Simulation summary

* Sc2HfNbN4 (P2/m): DFT-r2SCAN energy of formation -1.92 eV/atom
* BeHg4S5 (I-4): MS1 energy of formation -0.31 eV/atom